{"formula": "eta2-CuAl", "experimental value": "heat capacity = 48.2 J/(mol K) (298 K)", "xc": "DFT (r2SCAN)", "isochoric heat capacity (50 K) [J/(mol K)]": 8.6, "isochoric heat capacity (100 K) [J/(mol K)]": 25.6, "isochoric heat capacity (200 K) [J/(mol K)]": 40.6, "isochoric heat capacity (298 K) [J/(mol K)]": 45.2, "isochoric heat capacity (600 K) [J/(mol K)]": 48.6, "isochoric heat capacity (1000 K) [J/(mol K)]": 49.4}
{"formula": "Be₂(BO₃)F", "sg": "R3̄c, No. 167", "xc": "DFT (r2SCAN)", "isochoric heat capacity (50 K) [J/(mol K)]": 9.8, "isochoric heat capacity (100 K) [J/(mol K)]": 28.0, "isochoric heat capacity (200 K) [J/(mol K)]": 63.0, "isochoric heat capacity (298 K) [J/(mol K)]": 93.1, "isochoric heat capacity (600 K) [J/(mol K)]": 140.7, "isochoric heat capacity (1000 K) [J/(mol K)]": 160.3}
{"formula": "Ba₂ZnSb₂", "sg": "Cmc2₁, No. 36", "xc": "r²SCAN+rVV10", "isochoric heat capacity (50 K) [J/(mol K)]": 71.0, "isochoric heat capacity (100 K) [J/(mol K)]": 106.0, "isochoric heat capacity (200 K) [J/(mol K)]": 119.5, "isochoric heat capacity (298 K) [J/(mol K)]": 122.5, "isochoric heat capacity (600 K) [J/(mol K)]": 124.0, "isochoric heat capacity (1000 K) [J/(mol K)]": 124.5}
{"formula": "Sr2HoRuO6", "sg": "P21/c", "xc": "DFT (r2SCAN)", "isochoric heat capacity (50 K) [J/(mol K)]": 41, "isochoric heat capacity (100 K) [J/(mol K)]": 100, "isochoric heat capacity (200 K) [J/(mol K)]": 170, "isochoric heat capacity (298 K) [J/(mol K)]": 203, "isochoric heat capacity (600 K) [J/(mol K)]": 235, "isochoric heat capacity (1000 K) [J/(mol K)]": 244}